Compound	Symmetry	Theory	Result
SnGeCO	P3m1	DFT-LDA	volume of the conventional unit cell (4 atoms) 54.99 Å³
tetragonal Ba2 Eu1 O6 Sb1	I4/m	r2SCAN+rVV10	volume of the conventional unit cell 304.8 Å³; number of atoms in the cell 20
cubic AuPd2 intermetallic	Fm-3m	SevenNet-0 (machine-learned potential)	volume of the conventional unit cell (12 atoms) 237.9 Å³
TiWN2	P-6m2	DFT (PBEsol)	volume of the conventional unit cell 117.7 Å³; number of atoms in the cell 12; volume per atom 9.805 Å³
monoclinic calcium iridium niobium oxide (Ca7Ir16NbO48)	C2/m	r2SCAN meta-GGA	volume of the conventional unit cell (144 atoms) 1800 Å³
HfZr2Ti3Al6	C2/m	r2SCAN meta-GGA	volume of the conventional unit cell (24 atoms) 421.8 Å³
trigonal Br2 Cl1 Rb3	P-3m1	r2SCAN-L	volume of the conventional unit cell 231.0 Å³; number of atoms in the cell 6
trigonal palladium gold molybdenum telluride (Pd2Au2MoTe5)	P-3	r2SCAN+rVV10	volume of the conventional unit cell 1893 Å³; number of atoms in the cell 80